First-principles data

compound	symmetry	case	theory	result
Ti2N	R-3m	-	PBEsol	ab-plane ρ × λ 10.09 10⁻¹⁶ Ω m²; ρλ along the c-axis 7.422 10⁻¹⁶ Ω m²
VNbC₂ (vanadium niobium carbide)	P6̄m2	-	r²SCAN	ab-plane ρ × λ 10.94 10⁻¹⁶ Ω m²; ρλ along the c-axis 5.844 10⁻¹⁶ Ω m²
intermetallic Ca₂Pd₃Zn	R3̄m	-	PBEsol	ab-plane ρ × λ 20.82 10⁻¹⁶ Ω m²; ρλ along the c-axis 14.20 10⁻¹⁶ Ω m²; Poisson's ratio ν_H in the Hill approximation 0.316; polycrystalline longitudinal sound velocity 4.600 km s⁻¹; polycrystalline transverse sound velocity 2.385 km s⁻¹; Debye temperature Θ_D from the average sound velocity 302.1 K
intermetallic NbAuIn₂	P4/mmm	-	r²SCAN	ab-plane ρ × λ 22.80 10⁻¹⁶ Ω m²; ρλ along the c-axis 21.60 10⁻¹⁶ Ω m²
intermetallic Ti₂Ru	I4/mmm	-	PBEsol	ab-plane ρ × λ 6.839 10⁻¹⁶ Ω m²; ρλ along the c-axis 17.89 10⁻¹⁶ Ω m²
intermetallic ZnSc₂Hf	P4/mmm	-	r²SCAN	ab-plane ρ × λ 12.22 10⁻¹⁶ Ω m²; ρλ along the c-axis 40.97 10⁻¹⁶ Ω m²
intermetallic PdPt₂Al₃	P4/mmm	-	PBEsol	ab-plane ρ × λ 8.424 10⁻¹⁶ Ω m²; ρλ along the c-axis 10.77 10⁻¹⁶ Ω m²; Poisson's ratio ν_H in the Hill approximation 0.382
La₂C (lanthanum carbide)	P3̄m1	-	PBEsol	ab-plane ρ × λ 19.29 10⁻¹⁶ Ω m²; ρλ along the c-axis 26.00 10⁻¹⁶ Ω m²
Pt2Au	I4/mmm	on the lattice of Pt2Pd	PBEsol	ab-plane ρ × λ 5.515 10⁻¹⁶ Ω m²; ρλ along the c-axis 6.468 10⁻¹⁶ Ω m²